Calculated properties

formula; space group; system; method; volume [Å³ per atom]
Zn2HgMgTe4; Amm2, no. 38; biaxially strained by +2% in the (010) plane; HSE06; 32